We ran PET-OMat-S (machine-learned potential) on iridium nickel silicide (IrNi<sub>3</sub>Si<sub>2</sub>) (No. 187) and found that its unit-cell volume is 71.90 Å³, its number of formula units Z is 1 and its volume per atom is 11.98 Å³.
We ran PET-MAD-S 1.6+D3(BJ) (machine-learned potential) on lithium magnesium mercury fluoride (Li<sub>2</sub>MgHgF<sub>6</sub>) (No. 123) and found that its volume of the unit cell is 151.4 Å³ and its number of formula units Z is 1.
We ran r2SCAN+rVV10 on mercury palladium chloride (HgPdCl<sub>6</sub>) (No. 163) and found that its unit-cell volume is 368.2 Å³, its number of atoms in the cell is 16 and its volume per atom is 23.01 Å³.
When Hg<sub>2</sub>Zn<sub>2</sub>SSe<sub>3</sub> (No. 6) is calculated with DFT-r2SCAN, the unit-cell volume (8 atoms) is 201.5 Å³.
We ran DFT-r2SCAN on ZrGeO<sub>4</sub> (No. 65) and found that its volume of the conventional unit cell (12 atoms) is 133.8 Å³ and its volume per atom is 11.15 Å³.
When Mn2NiGe (P4/mmm) is calculated with r2SCAN+rVV10, the conventional cell volume is 52.38 Å³ and the number of formula units Z is 1.
When Ga<sub>5</sub>Sb<sub>3</sub>S<sub>3</sub> (No. 25) is calculated with r2SCAN+rVV10, the unit cell volume is 290.3 Å³ and the number of atoms in the cell is 11.
When yttrium bismuth chloride (YBiCl<sub>6</sub>) (No. 174) is calculated with DFT-r2SCAN, the unit cell volume (Z = 1) is 201.3 Å³.
When intermetallic WCoBe (No. 74) is calculated with DFT-r2SCAN, the unit cell volume (12 atoms) is 135.0 Å³ and the volume per atom is 11.25 Å³.
When PbCdSSe (No. 160) is calculated with PET-OMAD-S (machine-learned potential), the cell volume V (hexagonal axes) is 367.3 Å³ and the number of formula units Z is 3.
We ran DFT (LDA) on intermetallic Mo<sub>2</sub>Ir<sub>3</sub>Pt<sub>3</sub> (No. 6) and found that its volume of the unit cell (8 atoms) is 114.7 Å³.
When orthorhombic CdP<sub>2</sub> is calculated with vdW-DF-C09, the cell volume is 274.2 Å³ and the number of atoms in the cell is 12.
We ran PET-OMat-S (machine-learned potential) on intermetallic W<sub>4</sub>CoRhAl<sub>6</sub> (No. 164) and found that its unit cell volume (12 atoms) is 170.7 Å³ and its volume per atom is 14.23 Å³.
When potassium palladium selenide (K<sub>2</sub>Pd<sub>3</sub>Se<sub>4</sub>) (No. 70) is calculated with r2SCAN+rVV10, the unit cell volume is 1789 Å³ and the number of formula units Z is 8.
We ran DFT-r2SCAN on MgHg<sub>2</sub>STe<sub>2</sub> (No. 8) and found that its volume of the unit cell (Z = 2) is 375.6 Å³.
We ran r2SCAN+D3(BJ)+SOC on intermetallic TaNb<sub>2</sub>Ag<sub>6</sub> (No. 166) and found that its cell volume (hexagonal axes) is 452.6 Å³ and its number of atoms in the cell is 27.